{"compound": "MnPdNi4", "space_group": "P4mm", "method": "r²SCAN", "unit cell volume (Z = 1) [Å³]": 71.61}
{"compound": "beryllium lead sulfide BePb4S5", "space_group": "R-3m, rhombohedral", "method": "GGA-PBEsol", "unit cell volume (hexagonal axes) [Å³]": 681.0, "number of formula units Z": 3}
{"compound": "copper(II) tantalate (CuTa2O6)", "space_group": "P2_1/c, monoclinic", "method": "r²SCAN", "unit cell volume (Z = 4) [Å³]": 412.2}
{"compound": "RbNbO3", "space_group": "R3m", "method": "PET-MAD-S 1.6 (machine-learned potential)", "unit cell volume (hexagonal axes) [Å³]": 206.7, "number of formula units Z": 3}
{"compound": "HfZrNi2GaSb", "space_group": "Fdd2, orthorhombic", "method": "r²SCAN", "unit cell volume (Z = 8) [Å³]": 854.0}
{"compound": "NaLiCu2Si4O12", "space_group": "C2/m, monoclinic", "method": "r²SCAN+U", "unit cell volume [Å³]": 453.6, "number of atoms in the cell": 40}
{"compound": "lead hafnium zirconium oxide Pb3HfZr2O9", "space_group": "Cmmm, orthorhombic", "method": "MACE-MPA-0 (machine-learned potential)", "unit cell volume [Å³]": 443.0, "number of formula units Z": 2}
{"compound": "Ti2GeO6", "space_group": "I4_1/amd, tetragonal", "method": "r²SCAN+rVV10", "unit cell volume [Å³]": 398.9, "number of atoms in the cell": 36}
{"compound": "MnRhCuSn", "space_group": "F-43m", "method": "r²SCAN", "unit cell volume (Z = 4) [Å³]": 241.9}
{"compound": "Ti4Al2CN", "space_group": "P-3m1, trigonal", "method": "PET-OMat-S (machine-learned potential)", "unit cell volume [Å³]": 109.2, "number of atoms in the cell": 8}
{"compound": "V2Mn3Al", "space_group": "Cmmm", "method": "r²SCAN", "remark": "doubtful", "unit cell volume (Z = 2) [Å³]": 164.6, "volume per atom [Å³]": 13.72}
{"compound": "rhodium manganese oxide RhMn3O6", "space_group": "P2_1/c, monoclinic", "method": "PBE+U", "unit cell volume [Å³]": 215.0, "number of atoms in the cell": 20}